{"compound": "tetragonal Pd2Bi", "space_group": "I4/mmm, No. 139", "method": "r2SCAN", "shear modulus [GPa]": 22.2, "Young's modulus [GPa]": 62.9, "Poisson ratio": 0.41, "density [g/cm³]": 12.6, "hydrostatic bulk modulus [GPa]": 121, "universal anisotropy index": 2.2}
{"compound": "rhombohedral Zr2ZnGa3", "space_group": "R-3m, No. 166", "method": "r2SCAN", "plasma frequency [eV]": 3.17, "rms Fermi velocity [×10⁵ m/s]": 3.72, "resistivity times mean free path [×10⁻¹⁶ Ω m²]": 19.6, "lowest plasma frequency [eV]": 3.09, "highest plasma frequency [eV]": 3.21, "resistivity times mean free path along best axis [×10⁻¹⁶ Ω m²]": 19.3}